Calculated properties

crystal  space group  system  method  result
MgLa2Zn4In3  C222  Pb substituting for In (4-fold site), 1 in 9  LDA  density of states within about 0.4 eV of the Fermi level 0.356 states/eV per atom
Al2Ga3PAs4  R3m, No. 160  [11-20] axis strained uniaxially by -0.8%  r2SCAN  volume 22.2 Å³/atom
NiRhV6  Pm-3, No. 200  -  PET-OMat-S (machine-learned potential)  longitudinal speed of sound in a polycrystal 6.550 km/s; transverse speed of sound in a polycrystal 3.502 km/s; elastic Debye temperature 492.8 K
AlFeSi  I4mm, No. 107  -  r2SCAN  states at the Fermi level per eV per atom of its element (Fe 3d) 0.27; states at the Fermi level per eV per atom of its element (Al 3p) 0.075; states at the Fermi level per eV per atom of its element (Si 3p) 0.073
YCeO2Se  Cm, No. 8  -  r2SCAN  energy above hull 0.0 meV/atom; cohesive energy 6.63 eV/atom; density 5.71 g/cm³
In3Pt2Nd3  P-62m, No. 189  -  SevenNet-0 (machine-learned potential)  formation energy -0.87 eV/atom
Al11MnCa  C2/m, No. 12  -  r2SCAN  formation energy -0.13 eV/atom
Y3Ca2Te6  C2/m, No. 12  -  r²SCAN+rVV10  field gradient Vzz (Ca) 0.04 ×10²¹ V/m²; field gradient's asymmetry (Ca) 0.12; quadrupole coupling size (Ca) 0.040 MHz; highest NQR line (Ca) 0.009 MHz
RuNiZnO4  Imma, No. 74  -  r²SCAN+U  strongest infrared line 500 cm⁻¹; strength of the strongest infrared line 968 km/mol per formula unit; strength per volume of all the infrared lines 67.41 km/mol per Å³; share of the strongest infrared line in the strength of all 19 %; highest vibration at Γ, without the longitudinal shift 661 cm⁻¹
CuH  P63mc  (21-30) surface, ending in CuH over CuH, from the bulk band edges  r2SCAN  surface ionization energy 4.58 eV
SnCdS2  P63mc, No. 186  (11-20) facet, 6.0 Å thick  r2SCAN  surface electron affinity 3.25 eV
CaAuF5  P-1  -  r2SCAN  highest polar longitudinal frequency 657 cm-1
Sn3Al2Ir3Ru3Ta5Li2  C2, No. 5  -  r2SCAN  net magnetic moment 0.00 μB/atom
Al2Zn2Ag3  P-1, No. 2  -  r2SCAN  nearest neighbours (Ag–Al) 2.67 Å; nearest neighbours (Zn–Zn) 2.69 Å
FrNdCdSe3  Cmcm  -  r²SCAN+rVV10  electron density of states mass 0.27 m_e; effective density of conduction states at 300 K 3.5e+18 per cm³; distance to the next conduction band 0.28 eV; hole mass 0.99 m_e; hole density of states mass 1.4 m_e; effective density of valence states at 300 K 4.4e+19 per cm³
Sc3Zr8  C2/m  -  r2SCAN  nearest neighbours (Zr–Zr) 3.17 Å; nearest neighbours (Sc–Zr) 3.19 Å